{"compound": "AlBAs2", "space_group": "R3m", "method": "DFT-PBE", "conventional cell volume (hexagonal axes, 12 atoms) [Å³]": 223.8}
{"compound": "Hf2ZrNi4Si4", "space_group": "Immm", "method": "r2SCAN+rVV10", "conventional cell volume (Z = 2) [Å³]": 304.4, "volume per atom [Å³]": 13.83}
{"compound": "Mo16 O44 Y1", "space_group": "P1, no. 1", "method": "r2SCAN+U", "conventional cell volume (Z = 1) [Å³]": 952.8}
{"compound": "Co9Ge2Si", "space_group": "Immm", "method": "DFT (r2SCAN)", "conventional cell volume [Å³]": 266.9, "number of atoms in the cell": 24}
{"compound": "Ce5 P6 Th1", "space_group": "C2/m, no. 12", "method": "DFT (r2SCAN)", "conventional cell volume (Z = 2) [Å³]": 624.2}
{"compound": "L12 Ni3Ge", "space_group": "Pm-3m", "method": "DFT-PBEsol", "conventional cell volume (Z = 1) [Å³]": 43.80, "volume per atom [Å³]": 10.95}
{"compound": "Fe3 Si1 Ta2", "space_group": "P63/mmc, no. 194", "method": "DFT (r2SCAN)", "conventional cell volume [Å³]": 158.0, "number of formula units Z": 2}
{"compound": "scandia (Sc2O3)", "space_group": "R-3, no. 148", "method": "DFT (r2SCAN)", "conventional cell volume (hexagonal axes, 30 atoms) [Å³]": 369.0}
{"compound": "Ba2 Cu1 Ga1 Zn6", "space_group": "R-3m, no. 166", "method": "DFT (r2SCAN)", "conventional cell volume (hexagonal axes, 30 atoms) [Å³]": 645.6}
{"compound": "Be4 Lu2 O1", "space_group": "P-6m2, no. 187", "method": "DFT (r2SCAN)", "conventional cell volume [Å³]": 94.71, "number of formula units Z": 1}
{"compound": "Ge8 Pb3 Si5", "space_group": "Pmm2, no. 25", "method": "PW91", "conventional cell volume (Z = 1) [Å³]": 422.0}
{"compound": "Cr4Al", "space_group": "C2/m", "method": "MACE-MPA-0 (machine-learned potential)", "conventional cell volume [Å³]": 122.4, "number of atoms in the cell": 10}
{"compound": "LuRhF6", "space_group": "R-3", "method": "hybrid DFT (HSE06)", "conventional cell volume (hexagonal axes, 24 atoms) [Å³]": 384.0, "volume per atom [Å³]": 16.00}
{"compound": "Ag2 S2 Se1 Sn1", "space_group": "Cmc21, no. 36", "method": "DFT (r2SCAN)", "conventional cell volume [Å³]": 614.9, "number of atoms in the cell": 24}
{"compound": "Nb3N2", "space_group": "R-3c", "method": "DFT-PBEsol", "conventional cell volume (hexagonal axes) [Å³]": 365.4, "number of atoms in the cell": 30}
{"compound": "defect chalcopyrite zinc gallium selenide", "method": "DFT (r2SCAN)", "conventional cell volume [Å³]": 338.9, "number of formula units Z": 2}
{"compound": "9R-barium manganite", "method": "r2SCAN+U", "conventional cell volume (hexagonal axes, Z = 9) [Å³]": 584.1}
{"compound": "Bi2 S1 Sb2 Te5", "space_group": "P2/m, no. 10", "method": "PET-MAD-S 1.6+D3(BJ) (machine-learned potential)", "conventional cell volume [Å³]": 323.1, "number of atoms in the cell": 10}
{"compound": "Cl1 H2 Na2 P1", "space_group": "Pm, no. 6", "method": "PET-OMat-S (machine-learned potential)", "conventional cell volume [Å³]": 112.3, "number of atoms in the cell": 6}
{"compound": "Ga2 Ru1 V5", "space_group": "P-4m2, no. 115", "method": "HSEsol", "conventional cell volume [Å³]": 102.6, "number of formula units Z": 1, "volume per atom [Å³]": 12.83}
{"compound": "ZnCd3SeTe3", "space_group": "Pmm2", "method": "DFT (LDA)", "conventional cell volume [Å³]": 236.4, "number of formula units Z": 1}
{"compound": "Tl2PbSb2O5", "space_group": "Imm2", "method": "vdW-DF-cx", "conventional cell volume [Å³]": 390.8, "number of formula units Z": 2}
{"compound": "Br4 I2 Rb2 Te1", "space_group": "I4/m, no. 87", "method": "hybrid DFT (HSE06)", "conventional cell volume [Å³]": 732.8, "number of atoms in the cell": 18, "volume per atom [Å³]": 40.71}
{"compound": "Cs2PaF7", "space_group": "Pmmn", "method": "DFT (r2SCAN)", "conventional cell volume (Z = 2) [Å³]": 459.2}